Within GGA-PBE, TaVP$_{2}$ (Imm2, no. 44) is found to have a cell volume V (Z = 2) of 117.9 Å³. Within vdW-DF2, Sc2AgAl (P4/mmm) is found to have a cell volume V (4 atoms) of 83.10 Å³.